Computed values

[DFT-r2SCAN] HgCd3SeTe3 (Cm): volume of the unit cell = 539.3 Å³, number of formula units Z = 2
[PET-OMat (a learned potential that was trained on PBE), at its own relaxed structure and not DFT's] full-Heusler Co2MnSi: cell volume V (16 atoms) = 178.4 Å³
[DFT-r2SCAN] CsAlSiO4 (F-43m): volume of the conventional unit cell = 469.3 Å³, number of formula units Z = 4, volume per atom = 16.76 Å³
[revPBE] LaPdIn2 (Cmmm): unit cell volume (16 atoms) = 419.7 Å³
[HSEsol] LuMgAuS3 (R3m): unit cell volume (hexagonal axes, 18 atoms) = 431.6 Å³, volume per atom = 23.98 Å³
[DFT-PBEsol] Ba3OSe2 (P-3m1): cell volume (6 atoms) = 177.1 Å³, volume per atom = 29.51 Å³
[r²SCAN+rVV10] AgCuHgI4 (P222): unit cell volume (Z = 1) = 242.1 Å³, volume per atom = 34.59 Å³
[DFT-r2SCAN] Nb2W5 (R-3m): conventional cell volume (hexagonal axes) = 345.4 Å³, number of formula units Z = 3, volume per atom = 16.45 Å³
[DFT-r2SCAN] Mg2Zn11 (Pm-3): conventional cell volume = 592.0 Å³, number of formula units Z = 3
[DFT-r2SCAN] indium oxide (Cmc21): cell volume V = 387.1 Å³, number of formula units Z = 4
[DFT-r2SCAN] Lu8FeGe3O20 (P1): unit cell volume = 426.9 Å³, number of formula units Z = 1
[DFT-PBE] CeRh4In3 (P4/mmm): unit-cell volume (8 atoms) = 144.1 Å³
[r²SCAN+rVV10] ZrSiSe4 (P63/mmc): unit cell volume (12 atoms) = 309.6 Å³
[DFT-r2SCAN] Al5InNP3As2 (Pm): volume of the conventional unit cell (12 atoms) = 241.3 Å³
[DFT (LDA)] layered lithium niobite: unit cell volume (8 atoms) = 73.06 Å³
[DFT-r2SCAN] MgBeTe2 (I-42d): unit cell volume (Z = 4) = 443.8 Å³, volume per atom = 27.74 Å³
[r²SCAN+rVV10] Pb2SBr2 (P-3m1): unit-cell volume = 156.5 Å³, number of atoms in the cell = 5
[DFT-PBE] Pb3I5Cl (P-1): unit cell volume = 1151 Å³, number of formula units Z = 2
[DFT-r2SCAN] MgPd3Sb8 (R-3): unit cell volume (hexagonal axes) = 879.5 Å³, number of formula units Z = 3
[PET-OMAD-S (machine-learned potential)] HfSi2O6 (C222): cell volume = 304.6 Å³, number of formula units Z = 2
[DFT-PBEsol] beta-copper(I) chloride: unit cell volume = 73.62 Å³, number of atoms in the cell = 4
[HSEsol] hexagonal YGaO3 (P63cm): unit cell volume (Z = 6) = 359.1 Å³
[MS-B86bl] Zr2TaSi2 (P4/mbm): conventional cell volume (10 atoms) = 175.8 Å³
[r²SCAN+rVV10] LuCuAs2 (P4/nmm): unit cell volume (Z = 2) = 141.1 Å³